cubic ErAuCu$_4$ (F$\bar{4}$3m); DFT-r2SCAN; net magnetization: 0.5 Bohr magnetons per atom
monoclinic CdSe$_6$Br$_2$ (C2/m); r²SCAN+rVV10 shifted to the HSE06 gap; theoretical excess of the optical onset over the energy gap: 0.15 eV; direct-transition absorption onset at α = 10 × 10⁴ cm⁻¹: 2.69 eV; coefficient of direct absorption for 589 nm light: 0.00 per μm; ideal solar cell efficiency η (thickness L = 0.5 μm, direct absorption): 15.8 %
Cd4ZnTe5 (R3m), holes; HSE06+SOC; thermopower at 300 K for a doping level of 1e+18 cm⁻³: 418 μV K⁻¹; thermopower at 300 K for a doping level of 1e+19 cm⁻³: 236 μV K⁻¹; thermopower at 300 K for a doping level of 1e+20 cm⁻³: 98 μV K⁻¹; thermopower at 300 K for a doping level of 1e+21 cm⁻³: 30 μV K⁻¹
monoclinic MgAmSi$_2$O$_6$ (C2/c); DFT-r2SCAN; m$_e$* (15° from [10$\bar{1}$]): 0.38 m_0; m$_e$* (19° from [101]): 0.42 m_0; m$_e$*[010]: 0.44 m_0
(1 0 0) cubic CsLiCrO$_4$ surface (F$\bar{4}$3m), without spin polarization; DFT-r2SCAN; surface energy: 0.4 J m-2
monoclinic HfTi$_2$Ni$_2$Pd$_2$As$_4$ (Pm); r²SCAN+SOC (remark: The undoped crystal's own electrons and holes change the coefficient by 10 μV/K or more up to 10²⁰ per cm³ at 300 K, up to 10²¹ at 600 K and up to 10²¹ at 900 K, and the second set's often at heavier doping and lower temperature too. Those values, of which some even have their sign reversed, hang on the overlap, and on giving electrons and holes the same relaxation time. r2SCAN can close a real gap. HSE06 gives these bands no gap); intrinsic conductivity per relaxation time σ/τ at 300 K along the least conductive axis: 5.8 ×10¹⁸ per Ω m s; intrinsic conductivity per relaxation time σ/τ at 600 K along the least conductive axis: 8.3 ×10¹⁸ per Ω m s; intrinsic conductivity per relaxation time σ/τ at 900 K along the least conductive axis: 10 ×10¹⁸ per Ω m s
rhombohedral Ag$_4$Cu (R$\bar{3}$m); DFT-r2SCAN; average volume per atom: 16 Å³ per atom
monoclinic WPd$_3$Au (Cm); DFT-r2SCAN; mean nearest-neighbour (NN) distance of palladium for a coordination number of 12: 2.790 angstrom; mean nearest-neighbour (NN) distance of gold for a coordination number of 12: 2.798 angstrom